Computed values

NaNCO (R3m), +0.75% biaxial strain in the (0001) plane; PBE0@PBE; theoretical bandgap energy 6.69 eV
Ba2InTaO6 (Fm-3m); hybrid DFT (HSE06); theoretical bandgap energy 5.91 eV